DFT results

rhombohedral P2S2Se (R-3m) was studied in DFT-LDA, where its unit-cell volume (hexagonal axes) equals 271.1 Å³, its number of atoms in the cell equals 15 and its volume per atom equals 18.08 Å³.
Within EAM (force field), orthorhombic Fe2CoPtNi8 (Amm2) is found to have a unit-cell volume (Z = 2) of 267.2 Å³.
Within GGA-PBEsol, ScAl2Ga6 (P6/mmm) is found to have a unit-cell volume (Z = 1) of 153.8 Å³ and a volume per atom of 17.09 Å³.
AlGa3O6 (Cm) was studied in r²SCAN, where its unit-cell volume equals 205.3 Å³, its number of formula units Z equals 2 and its volume per atom equals 10.26 Å³.
hexagonal Mn5Si3 (P63/mcm) was studied in GGA-PBE, where its unit-cell volume (Z = 2) equals 184.6 Å³.
hexagonal Hf4AuN2S (P-6m2) was studied in BEEF-vdW, where its unit-cell volume (Z = 1) equals 122.2 Å³.
orthorhombic TaMo3 (Immm) was studied in OFR2, where its unit-cell volume (8 atoms) equals 127.4 Å³ and its volume per atom equals 15.92 Å³.
monoclinic NiAg2Sn4 (C2/m) was studied in GGA-PBEsol, where its unit-cell volume equals 291.3 Å³ and its number of atoms in the cell equals 14.
Within r²SCAN+rVV10, orthorhombic GaSbSe3 (Cmc21) is found to have a unit-cell volume of 549.6 Å³ and a number of atoms in the cell of 20.
Within MACE-MPA-0 (machine-learned potential), A-site-ordered spinel CuGaCr4S8 is found to have a unit-cell volume (56 atoms) of 997.8 Å³.
Ta2VO6 (C2/m) was studied in SevenNet-l3i5 (machine-learned potential), where its unit-cell volume equals 234.1 Å³, its number of formula units Z equals 2 and its volume per atom equals 13.00 Å³.
Within r²SCAN+D4, cubic MgZnIn4O8 (F-43m) is found to have a unit-cell volume of 708.1 Å³ and a number of atoms in the cell of 56.
monoclinic C5H8F4N2O (C2/c) was studied in r²SCAN+D3(BJ), where its unit-cell volume equals 693.6 Å³, its number of atoms in the cell equals 80 and its volume per atom equals 8.670 Å³.
Within PET-MAD-S 1.6 (machine-learned potential), trigonal Ga2AlSb3 (P3m1) is found to have a unit-cell volume of 174.7 Å³ and a number of formula units Z of 1.
Within GGA-PBEsol, ScGeNO2 (Imma) is found to have a unit-cell volume of 200.6 Å³ and a number of atoms in the cell of 20.
Within r²SCAN, orthorhombic CuGe2Bi3 (Imm2) is found to have a unit-cell volume of 370.4 Å³ and a number of atoms in the cell of 12.